1. Mg5ZnIn (No. 123): DFT-r2SCAN colour CIELAB (L*) 92, colour CIELAB (a*) 1, colour CIELAB (b*) -1, colour CIELAB (C*) 1